DFT results

Au1 Cr1 Se2 (space group R3m) was studied in HSE06 hybrid DFT, where its computed band-gap energy equals 1.0 eV.
ordered Cs0.5Rb0.5GaI4 (space group R-3) was studied in r2SCAN+rVV10, where its computed band-gap energy equals 3.2 eV.
Within HSE06 hybrid DFT, MgCoGa (space group I4mm) is found to have a computed band-gap energy of 0.0 eV.
H6 Rb2 Si1 (space group Fm-3m) was studied in r2SCAN meta-GGA, where its computed band-gap energy equals 2.6 eV.